Calculated properties

[r²SCAN] Sc2InSn (P4/mmm): Curie–Weiss θ = 465 K
[r2SCAN+rVV10] CoIn₂Se₄ (I-42m, No. 121): Curie–Weiss θ = -63 K
[r²SCAN] Mg₆MnVO₈ (P4/mmm, No. 123): Curie–Weiss θ = -649 K
[r2SCAN+rVV10] BaMnSnS₄ (Fdd2, No. 43): Curie–Weiss θ = -44 K
[r2SCAN+U] GaMoF₆ (R-3, No. 148): Curie–Weiss θ = 0.79 K
[r2SCAN+U] SrCr2(P2O7)2 (P-1): Curie–Weiss θ = 1.5 K
[r²SCAN] BaGd2ZnO5 (Pnma): Curie–Weiss θ = -17 K
[r²SCAN] YSc₇ (Fm-3m, No. 225): Curie–Weiss θ = 138 K
[r²SCAN] AgPdGaF₆ (P4₂nm, No. 102): Curie–Weiss θ = -4.3 K
[r²SCAN] NiRhCu₂ (C2/m, No. 12): Curie–Weiss θ = 176 K
[r2SCAN+U] ScZrMoO₆ (P4₂nm, No. 102): Curie–Weiss θ = -2.9 K
[r2SCAN+U] Rb₂WF₇ (C2/c, No. 15): Curie–Weiss θ = 0.12 K
[r²SCAN] NbCo₂Ir (P4/mmm, No. 123): Curie–Weiss θ = 285 K
[r²SCAN] MnCrN2 (P63/mmc) (remark: With all its spins parallel, the crystal lies 98 meV per spin above this order in r2SCAN, which is far less than in the model. So its spins don't follow the model, and none of these values can be relied on): Curie–Weiss θ = -1110 K
[r²SCAN] Y2Ru2Zn (Immm): Curie–Weiss θ = 80 K
[r²SCAN] ZrCoIrZn (F-43m, No. 216): Curie–Weiss θ = -210 K
[r2SCAN+U] In₂AlCrO₆ (R3, No. 146): Curie–Weiss θ = 0.24 K
[r²SCAN] Y2RuSi2 (C2/m): Curie–Weiss θ = 80 K
[r²SCAN] K3Ag2Zr4F23 (P21/c): Curie–Weiss θ = 0.35 K
[r²SCAN] Sr2GdRuO6 (C2/m): Curie–Weiss θ = -115 K
[r²SCAN] CsPt(SO₄)₂ (P-1, No. 2): Curie–Weiss θ = -11 K
[r2SCAN+U] Cu₂FeSbO₆ (P1, No. 1): Curie–Weiss θ = -62 K
[r²SCAN] Ca₂Os₂O₇ (C2, No. 5): Curie–Weiss θ = -877 K
[r2SCAN+U] CaCoRuO₆ (P312, No. 149): Curie–Weiss θ = -8.9 K